First-principles data

Task: estimate the PBEsol result for trigonal PaNb27V26C54 (space group P-3m1, #164).
Answer: net magnetic moment 0.00 μB per formula unit